First-principles data

inverse perovskite strontium lithium hydride was studied in PET-MAD-S 1.6 (machine-learned potential), where its unit cell volume equals 54.93 Å³ and its number of formula units Z equals 1.
V3Se2 (space group I4/mmm) was studied in rVV10, where its unit cell volume (Z = 2) equals 170.6 Å³ and its volume per atom equals 17.06 Å³.
lithium tantalate (space group P4/mbm) was studied in AM05, where its unit cell volume equals 113.4 Å³ and its number of atoms in the cell equals 10.
Ca4Co (space group Pm-3m) was studied in HISS, where its unit cell volume equals 171.1 Å³ and its number of formula units Z equals 1.
CsBaScGe2O7 (space group P-1) was studied in r2SCAN, where its unit cell volume equals 370.3 Å³ and its number of atoms in the cell equals 24.
Within PBE, Ni2HfTe2 (space group P-3m1) is found to have a unit cell volume (Z = 1) of 117.5 Å³ and a volume per atom of 23.50 Å³.
Sc2AuCu (space group Fm-3m) was studied in vdW-DF-cx, where its unit cell volume (Z = 4) equals 283.3 Å³.
Within PET-OMat-S (machine-learned potential), MnP-type tungsten phosphide is found to have a unit cell volume (8 atoms) of 117.3 Å³.